First-principles data

According to r²SCAN, VOs8Al5B4 (P4/mmm) has a unit cell volume of 215.5 Å³, a number of atoms in the cell of 18 and a volume per atom of 11.97 Å³.
According to optB86b-vdW, ErBiW2O9 (Pnma, #62) has a unit cell volume (Z = 4) of 709.8 Å³.
At the SevenNet-l3i5+D3(BJ) (machine-learned potential) level, BaAgLiSe2 (Cmme) shows a unit cell volume (20 atoms) of 489.9 Å³.
At the r²SCAN level, Ca6PtAu (Amm2, #38) shows a unit cell volume of 509.8 Å³, a number of formula units Z of 2 and a volume per atom of 31.86 Å³.